Formula & Symmetry & Case & Theory & Result \\
\hline
chromium disilicide & Fddd, no. 70 & ε_biax = +2% in the (001) plane & PBEsol & lowest zone-center optical phonon frequency (negative if imaginary) 174.7 cm-1 \\
CsMgBiBr6 & P312 & - & HSE06+BSE & binding energy of the lowest zero-momentum exciton 1.096 eV; lowest dipole-allowed exciton energy 3.345 eV; refractive index at 589 nm including excitonic effects 2.123 \\
PtRhNiV & I4̄m2, no. 119 & - & r2SCAN & cell volume per atom 13.1 Å3/atom \\
NpKCs₂O₅ & Immm, no. 71 & - & r2SCAN & Cs-site V_zz -16.9 ×10²¹ V/m²; Cs-site field-gradient asymmetry parameter 0.01; absolute value of the nuclear quadrupole coupling constant of cesium 1.40 MHz; highest-frequency Cs NQR line 0.300 MHz; K-site V_zz 2.69 ×10²¹ V/m²; K-site field-gradient asymmetry parameter 0.05 \\
CuPd₃Sr₂Ge₄ & P4̄m2, no. 115 & - & r2SCAN & average volume of strontium atoms by Bader partitioning 18.1 Å3; average volume of palladium atoms by Bader partitioning 21.6 Å3; average volume of copper atoms by Bader partitioning 16.0 Å3; average volume of germanium atoms by Bader partitioning 19.5 Å3 \\
C₄H₁₄Al₂N₂O₁₀P₂ & P2₁/c, no. 14 & - & r2SCAN+rVV10 & effective mass of holes at an angle of 9° to [101] 2.5 m_e; hole mass along the b-axis 15 m_e \\
GaZn₂NaCl₆ & C2/c, no. 15 & - & r2SCAN+rVV10 & energy above hull (E_hull) 74 meV/atom; energy of cohesion 2.95 eV atom⁻¹; density 2.82 g/cm³ \\
Nb₅Sr₄O₁₅(1 0 0) surface & C2/m, no. 12 & - & r2SCAN & surface energy σ 1.43 J m-2 \\